Calculated properties

We ran PBEsol+DMFT on Hf3Ru2Pt (P4/mmm) (on the lattice of Hf3Ru2Ni) and found that its electronic heat capacity coefficient γ is 10.308 mJ/(mol K²).

When Sc2Zr3Rh2 (C2/m) is calculated with r2SCAN, the energy above hull is 99 meV/atom, the cohesive energy is 5.66 eV/atom, the states at Fermi level is 1.03 per eV per atom, the unenhanced Sommerfeld coefficient is 17.01 mJ/(mol K²) and the density is 6.44 g/cm³.

When Cr3WTi2C6 (C2/m) (-4.5% uniaxial strain along [010]) is calculated with PBEsol+DMFT, the electronic heat capacity coefficient γ is 36.13 mJ/(mol K²).

We ran r2SCAN on Zr10CrSb5 (I422) and found that its energy above hull is 17 meV/atom, its cohesive energy is 5.25 eV/atom, its states at Fermi level is 0.68 per eV per atom, its unenhanced Sommerfeld coefficient is 25.6 mJ/(mol K²), its density is 7.46 g/cm³ and its formation energy with spin-orbit coupling is -0.681 eV/atom.

When Ca8In2Ga (C2/m) is calculated with r2SCAN, the energy above hull is 3 meV/atom, the cohesive energy is 2.60 eV/atom, the states at Fermi level is 0.27 per eV per atom, the unenhanced Sommerfeld coefficient is 6.9 mJ/(mol K²) and the density is 2.87 g/cm³.

We ran r2SCAN on Ag5Al2 (C2/c) and found that its energy above hull is 19 meV/atom, its cohesive energy is 3.12 eV/atom, its states at Fermi level is 0.26 per eV per atom, its unenhanced Sommerfeld coefficient is 4.34 mJ/(mol K²) and its density is 8.48 g/cm³.

We ran r2SCAN+rVV10 on La4BiSb2 (I-42d) and found that its energy above hull is 10 meV/atom, its cohesive energy is 4.85 eV/atom, its states at Fermi level is 1.09 per eV per atom, its unenhanced Sommerfeld coefficient is 17.92 mJ/(mol K²), its density is 7.25 g/cm³ and its formation energy with spin-orbit coupling is -1.262 eV/atom.

When MnPd8Cu2 (C2/m) is calculated with r2SCAN, the energy above hull is 14 meV/atom, the cohesive energy is 4.16 eV/atom, the states at Fermi level is 0.82 per eV per atom, the unenhanced Sommerfeld coefficient is 21.2 mJ/(mol K²) and the density is 10.88 g/cm³.

When Cr2BeB2 (P4/mbm) is calculated with r2SCAN, the energy above hull is 0.0 meV/atom, the cohesive energy is 4.99 eV/atom, the states at Fermi level is 0.31 per eV per atom, the unenhanced Sommerfeld coefficient is 3.70 mJ/(mol K²) and the density is 5.42 g/cm³.

We ran r2SCAN, harmonic, at constant volume on SrNiF6 (R-3) and found that its harmonic heat capacity at 298 K by r2SCAN is 160.0 J/(mol K).

When Pt3ZnB (R-3m) is calculated with r2SCAN, the energy above hull is 0.0 meV/atom, the cohesive energy is 5.37 eV/atom, the states at Fermi level is 0.17 per eV per atom, the unenhanced Sommerfeld coefficient is 2.05 mJ/(mol K²), the density is 15.42 g/cm³ and the formation energy with spin-orbit coupling is -0.395 eV/atom.

We ran PBEsol+DMFT on Sc4IrCo (P4/mmm) and found that its electronic heat capacity coefficient γ is 20.574 mJ/(mol K²).